## C<sub>3</sub>Ge<sub>5</sub> [R3m]
DFT-HSE06 results
unit-cell volume (hexagonal axes, 24 atoms): 370.1 Å³

## Cd2SnSiO6 [R3]
PET-OMat-S (machine-learned potential) results
unit-cell volume (hexagonal axes): 364.1 Å³
number of formula units Z: 3

## cubic cesium manganese trifluoride
r2SCAN+U results
unit cell volume: 81.35 Å³
number of formula units Z: 1

## zinc-blende cuprous chloride
MACE-MPA-0 (machine-learned potential) results
cell volume V: 160.3 Å³
number of atoms in the cell: 8
volume per atom: 20.03 Å³

## Sn2GeSiO8 [Cmm2]
DFT-PBE results
cell volume: 255.9 Å³
number of formula units Z: 2

## K6NBr3 [Fm-3m]
PBEsol+D3 results
volume of the unit cell: 1434 Å³
number of atoms in the cell: 40

## intermetallic TiMo<sub>2</sub>Cu [F-43m]
DFT-PBEsol results
volume of the unit cell (Z = 4): 232.3 Å³

## Sc2GaN3 [Immm]
DFT (LDA) results
unit-cell volume (Z = 2): 125.3 Å³

## MgNi<sub>2</sub>H<sub>4</sub> (magnesium nickel hydride) [Cmcm]
DFT-PBEsol results
cell volume V (28 atoms): 194.6 Å³
volume per atom: 6.950 Å³

## Ti<sub>2</sub>S (titanium sulfide) [Pnma]
DFT-r2SCAN results
conventional cell volume (Z = 12): 525.6 Å³
volume per atom: 14.60 Å³

## Ca<sub>2</sub>HfCrO<sub>6</sub> (calcium hafnium chromium oxide) [Pm]
PBE+U results
unit cell volume (10 atoms): 129.2 Å³

## Ti [Pm-3n]
AM05 results
unit cell volume: 133.9 Å³
number of atoms in the cell: 8
volume per atom: 16.74 Å³